Calculated properties

## CeMg8Zn (C2/m)
r²SCAN results
remark: the magnetic order is undecided
net magnetic moment: 0.95 μB/formula unit

## tetragonal Ba$_{3}$Ca$_{2}$Cl$_{9}$ (I$\bar{4}$m2)
r2SCAN+rVV10 results
magnetic moment per formula unit: 0.99 μB

## cubic Fe$_{3}$Ge (Pm$\bar{3}$n)
r²SCAN results
total magnetic moment: 7.94 μB/formula unit

## Zr2FeAl3 (R-3m)
r²SCAN results
magnetic moment: 1.66 μB per formula unit

## Cr4C3N (Fmm2)
r²SCAN results
total magnetic moment: 0.00 μB/formula unit

## tetragonal TiCo$_{4}$Ag$_{3}$ (I4/mmm)
r²SCAN results
remark: doubtful; another spin order may be lower
net moment: 5.75 μB/formula unit

## β-NiS
B3LYP results
magnetic moment: 0.0 μB per formula unit

## TbCo9Si2 (I41/amd)
r²SCAN results
remark: 4f moments left out
magnetic moment per formula unit: 12.74 μB

## cubic MnIr$_{3}$C (Pm$\bar{3}$m)
r²SCAN results
total spin moment per formula unit: 0.00 μB

## tetragonal NaLiHg$_{2}$Sb$_{2}$ (P$\bar{4}$m2)
r²SCAN results
total spin moment per formula unit: 0.00 μB

## orthorhombic Rh$_{6}$CuAl$_{5}$ (Cmmm)
r²SCAN results
magnetic moment: 0.00 μB per formula unit

## Cs4IrS2O2 (P-1)
LDA results
remark: doubtful: the smearing may have much effect on the result; another spin order may be lower
net magnetic moment: 1.06 μB per formula unit

## tetragonal Zn$_{3}$BeAl$_{8}$O$_{16}$ (P$\bar{4}$m2)
r²SCAN results
magnetic moment: 0.00 μB/formula unit

## triclinic SnGe$_{4}$Te$_{5}$ (P1)
r2SCAN+rVV10 results
net magnetisation per formula unit: 0.00 μB

## tetragonal Al$_{2}$SiTe (I$\bar{4}$2d)
HSE06+D3 results
magnetic moment per formula unit: 0.00 μB

## Ni2SbTe (P-6m2)
r2SCAN+rVV10 results
net moment per formula unit: 0.00 μB